First-principles data

Ir5RhPt2Al8 (space group Fmmm)
functional: PBEsol
volume of the conventional unit cell: 870.6 Å³
number of atoms in the cell: 64

AgBC4PN3 (space group R3m)
functional: HSE06
volume of the unit cell (hexagonal axes, Z = 3): 626.4 Å³
volume per atom: 20.88 Å³

hexagonal ordered Ba$_{0.5}$Sr$_{0.5}$PtO$_3$ (space group P$\bar{6}$m2, no. 187)
functional: r2SCAN
cell volume V (10 atoms): 147.8 Å³

monoclinic ordered Na$_{0.25}$Li$_{0.75}$Ge$_2$N$_3$ (space group Cm, no. 8)
functional: PET-OMat-S (machine-learned potential)
unit cell volume: 563.4 Å³
number of atoms in the cell: 48

orthorhombic Ir-Co compound Ir$_3$Co$_4$ (space group Imm2, no. 44)
functional: MACE-MPA-0 (machine-learned potential)
remark: not the ground state
volume of the conventional unit cell: 177.6 Å³
number of atoms in the cell: 14
volume per atom: 12.69 Å³

orthorhombic Ti-Sn compound TiSn$_2$ (space group Fddd, no. 70)
functional: r2SCAN+rVV10
unit-cell volume: 495.4 Å³
number of formula units Z: 8

K2MgAu4S4 (space group Ibam)
functional: r2SCAN
unit cell volume (Z = 4): 1082 Å³

KInO2 (space group R-3m)
functional: r2SCANh
unit-cell volume (hexagonal axes): 172.1 Å³
number of formula units Z: 3

tetragonal Zr-Nb-Sn compound ZrNbSn (space group I4/mmm, no. 139)
functional: MACE-MPA-0 (machine-learned potential)
volume of the conventional unit cell (12 atoms): 256.3 Å³

triclinic (HCl)(C$_6$HO$_2$Cl$_3$) (space group P1, no. 1)
functional: r2SCAN+D4
cell volume V: 222.7 Å³
number of atoms in the cell: 14

monoclinic Cs$_8$La$_{10}$N$_2$S$_{17}$ (space group Cm, no. 8)
functional: r2SCAN
unit cell volume: 2290 Å³
number of atoms in the cell: 74
volume per atom: 30.94 Å³

rhombohedral Ga$_2$PSb (space group R3m, no. 160)
functional: MACE-MPA-0 (machine-learned potential)
cell volume (hexagonal axes): 602.2 Å³
number of formula units Z: 6

Sr2ZnBN3 (space group P4/mmm)
functional: r2SCAN
unit cell volume: 110.6 Å³
number of atoms in the cell: 7

rhombohedral Sc$_5$Hf$_3$As$_8$ (scandium hafnium arsenide) (space group R$\bar{3}$m, no. 166)
functional: SevenNet-l3i5 (machine-learned potential)
unit cell volume (hexagonal axes, 48 atoms): 976.8 Å³

hexagonal TiNbB$_4$ (titanium niobium boride) (space group P6/mmm, no. 191)
functional: r2SCAN
cell volume: 53.16 Å³
number of atoms in the cell: 6

monoclinic Pb$_2$SeS (space group C2/m, no. 12)
functional: r2SCANh+SOC
volume of the conventional unit cell: 444.0 Å³
number of formula units Z: 4